Computed values

According to DFT (r2SCAN), Y$_3$Ag$_5$Al$_6$ intermetallic (space group Immm) has an E$_f$ of -0.4 eV atom⁻¹.

At the r²SCAN+U level, Hg$_2$PuF$_4$ (mercury plutonium fluoride) (space group C2/m) shows an E$_f$ of -2.7 eV atom⁻¹.